| Crystal | Space group | Functional | Unit cell volume (16 atoms) [Å³] |
|---|---|---|---|
| Pt₃Ta | P2₁/m, monoclinic | MACE-MPA-0 (a learned potential that was trained on PBE), at its own relaxed structure and not DFT's | 253.6 |